DFT results

According to r²SCAN+U+rVV10, V3OF11 [P1] has a mean Bader charge (V) of 2.46 e, a mean Bader charge (O) of -0.78 e and a mean Bader charge (F) of -0.60 e.

At the rVV10 level, Hf3S3Se2Te [R3, No. 146] shows a calculated band gap of 0.42 eV.

At the r²SCAN with spin–orbit coupling level, p-type conduction in sodalite-type Sr4Al6WO16 [I-43m, No. 217] shows a Seebeck coefficient at 900 K (doping 1e+18 per cm³) of 724 μV/K, a Seebeck coefficient at 900 K (doping 1e+19 per cm³) of 525 μV/K, a Seebeck coefficient at 900 K (doping 1e+20 per cm³) of 328 μV/K and a Seebeck coefficient at 900 K (doping 1e+21 per cm³) of 144 μV/K.

At the DFT (r2SCAN) level, Sr6Au(CN2)2N3 [P21212] shows a distance to the next valence band of 0.00 eV.

At the DFT (r2SCAN) level, half-Heusler ZrPtPb shows a nearest neighbours (Pt–Pb) of 2.80 Å and a nearest neighbours (Zr–Pt) of 2.80 Å.

At the DFT (r2SCAN) level, Y2Ti3Ge4 [P21/c] shows a states at the Fermi level per eV per atom of its element (Y 4d) of 0.56, a states at the Fermi level per eV per atom of its element (Ti 3d) of 1.04, a states at the Fermi level per eV per atom of its element (Ge 4s) of 0.008 and a states at the Fermi level per eV per atom of its element (Ge 4p) of 0.12.

At the r²SCAN+rVV10 level, C14H14Cl2N2OZn [P-1, No. 2] shows a hole mass (at 29° from a) of 1.7 m_e and a hole mass (at 2° from [11−1]) of 2.0 m_e.

At the rev-vdW-DF2 level, CdTaS2 [P6_3/mmc, No. 194] shows a volume of 20.6 Å³/atom.